- VFe2In in Fm-3m: DFT-PBEsol (remark: doubtful: the average over energy may be far from the value at the Fermi level itself, and can even change the other way) electronic DOS in a window of about ±0.2 eV centered on the Fermi energy 0.464 states/eV per atom
- zinc monoselenide in P63/mmc: WC (remark: doubtful) electronic DOS in a window of about ±0.2 eV centered on the Fermi energy 0.101 states/eV per atom
- ThTl3, (111) film, about 11 Å thick, with La for the outermost Th: r²SCAN+SOC (remark: doubtful) electronic DOS in a window of about ±0.2 eV centered on the Fermi energy 0.617 states/eV per atom
- Ni3Hf2S2 in R-3m: RPBE electronic DOS in a window of about ±0.2 eV centered on the Fermi energy 0.659 states/eV per atom
- TaWMo2 in P2/m: DFT-r2SCAN electronic DOS in a window of about ±0.2 eV centered on the Fermi energy 0.377 states/eV per atom, average band velocity magnitude at EF 7.766 10⁵ m/s, direction-averaged Drude plasma frequency 6.803 eV, direction-averaged ρλ 9.894 10⁻¹⁶ Ω m²
- ZrAg in P4/nmm, keeping the TiAg lattice: DFT-r2SCAN electronic DOS in a window of about ±0.2 eV centered on the Fermi energy 0.518 states/eV per atom, average band velocity magnitude at EF 4.344 10⁵ m/s
- NaCl-type tin monoarsenide, +2% strain along [001], no Poisson relaxation: PBEsol+SOC electronic DOS in a window of about ±0.2 eV centered on the Fermi energy 0.319 states/eV per atom, average band velocity magnitude at EF 14.58 10⁵ m/s
- hafnium diboride in P6/mmm, keeping the AlB2 lattice: DFT-PBEsol electronic DOS in a window of about ±0.2 eV centered on the Fermi energy 0.088 states/eV per atom, direction-averaged Drude plasma frequency 5.022 eV, ab-plane unscreened plasma frequency 5.132 eV, unscreened plasma frequency along c 4.795 eV, direction-averaged ρλ 20.70 10⁻¹⁶ Ω m², ρλ perpendicular to the c-axis 19.70 10⁻¹⁶ Ω m²
- tetragonal diplatinum silicide, biaxial ε∥ = +0.5%, (001) plane: DFT (LDA) electronic DOS in a window of about ±0.2 eV centered on the Fermi energy 0.258 states/eV per atom, average band velocity magnitude at EF 10.14 10⁵ m/s, strain-induced change in total energy 0.829 meV/atom, mean in-plane stress (negative in compression) 1.730 GPa
- Cd2STe in R-3m: LAK electronic DOS in a window of about ±0.2 eV centered on the Fermi energy 0.170 states/eV per atom, average band velocity magnitude at EF 4.305 10⁵ m/s
- TiTaNb2N4 in P4mm, keeping the HfTaNb2N4 lattice: DFT-PBEsol electronic DOS in a window of about ±0.2 eV centered on the Fermi energy 0.468 states/eV per atom
- LaIrSi3 in I4mm: DFT-r2SCAN electronic DOS in a window of about ±0.2 eV centered on the Fermi energy 0.305 states/eV per atom, direction-averaged Drude plasma frequency 4.053 eV, ab-plane unscreened plasma frequency 4.042 eV, unscreened plasma frequency along c 4.074 eV, direction-averaged ρλ 19.27 10⁻¹⁶ Ω m², ρλ perpendicular to the c-axis 19.86 10⁻¹⁶ Ω m²